Simulation summary

Ba2SrCaP2O (space group Cmme)
functional: r²SCAN
calculated electronic band gap: 0.88 eV

Sc2Se (space group C2/m, no. 12)
functional: r²SCAN
average Bader volume per Sc atom: 17.1 Å3
average Bader volume per Se atom: 28.2 Å3